Calculated properties

Formula  Symmetry  Functional  Result
Tl2MoO6  P-31m, trigonal  PET-OMat-S (machine-learned potential)  conventional cell volume 119.2 Å³; number of atoms in the cell 9
Hg2SeTe  P-4m2, tetragonal  MACE-MPA-0+D3(BJ) (machine-learned potential)  unit cell volume 130.1 Å³; number of formula units Z 1
Tc7C  R-3, rhombohedral  r2SCAN meta-GGA  unit cell volume (hexagonal axes, Z = 3) 317.5 Å³; volume per atom 13.23 Å³
LiHfCu4  F-43m  r2SCAN meta-GGA  unit cell volume (Z = 4) 325.7 Å³
ScSb2  I4/mcm, tetragonal  MACE-MPA-0 (machine-learned potential)  unit cell volume (Z = 4) 300.9 Å³
CdSe2O5  C2/c, monoclinic  r2SCAN meta-GGA  volume of the conventional unit cell (Z = 4) 485.8 Å³
Hf2Zn  I4/mcm, tetragonal  r2SCAN meta-GGA  volume of the unit cell 230.8 Å³; number of formula units Z 4
Cu5Ag  P2/m, monoclinic  EAM (force field)  conventional cell volume (6 atoms) 77.74 Å³
Zn3Se2Te  Pmm2  PET-OMat-S (machine-learned potential)  volume of the conventional unit cell (12 atoms) 306.5 Å³
KNaThF6  P-3  DFT (PBE)  unit-cell volume (18 atoms) 283.0 Å³
K2ZnCdSTe2  Cm, monoclinic  PBEsol+D3(BJ)  cell volume 398.4 Å³; number of atoms in the cell 14
LaOs2Al2B  P4/mmm, tetragonal  vdW-DF  unit cell volume 105.4 Å³; number of formula units Z 1